Calculated properties

Pt₂GeSi (space group #11)
functional: r²SCAN+rVV10
volume of the conventional unit cell: 124.9 Å³
number of atoms in the cell: 8

In₂Bi (space group #194)
functional: r²SCAN+SOC
conventional cell volume (Z = 2): 175.5 Å³
volume per atom: 29.25 Å³

KScSe₂ (space group #194)
functional: DFT-HSE06
conventional cell volume (Z = 2): 209.4 Å³
volume per atom: 26.17 Å³

Mg₄In₃Ga₂ (space group #12)
functional: DFT-r2SCAN
unit-cell volume: 393.7 Å³
number of formula units Z: 2

InLi₃O₂ (space group #166)
functional: SevenNet-0 (machine-learned potential)
remark: doubtful: it relaxed to a cell whose proportions differ from the given one's by over 8%
unit cell volume (hexagonal axes, Z = 3): 276.8 Å³

TiMo₃N₄ (space group #10)
functional: DFT-r2SCAN
unit cell volume: 79.26 Å³
number of atoms in the cell: 8

Sc₂InS (space group #166)
functional: r²SCAN+D3(BJ)
unit-cell volume (hexagonal axes): 245.9 Å³
number of atoms in the cell: 12
volume per atom: 20.49 Å³

Fe₂Pt (space group #164)
functional: PET-OMat-S (machine-learned potential)
conventional cell volume (3 atoms): 40.55 Å³

Co₃Pt₄Sn₄ (space group #156)
functional: DFT-PBEsol
unit-cell volume: 176.0 Å³
number of formula units Z: 1
volume per atom: 16.00 Å³

Zn₂PbSn (space group #6)
functional: optB86b-vdW
cell volume V: 89.69 Å³
number of atoms in the cell: 4
volume per atom: 22.42 Å³

fluorite-type PtSn₂
functional: DFT-PBEsol
volume of the unit cell: 270.6 Å³
number of atoms in the cell: 12
volume per atom: 22.55 Å³

hexagonal-diamond Ge (space group #194)
functional: DFT-PBE
cell volume: 95.77 Å³
number of atoms in the cell: 4

CsNaMg₂SbAs (space group #44)
functional: DFT (LDA)
cell volume V: 714.8 Å³
number of atoms in the cell: 24

Ca₃ZnAl₃Ge₂ (space group #189)
functional: optB88-vdW
unit cell volume (Z = 1): 192.9 Å³
volume per atom: 21.44 Å³

NaZnAs (space group #129)
functional: r²SCANh
volume of the conventional unit cell: 120.9 Å³
number of formula units Z: 2
volume per atom: 20.15 Å³

GaAlAsSb (space group #156)
functional: DFT-r2SCAN
unit cell volume: 207.3 Å³
number of formula units Z: 2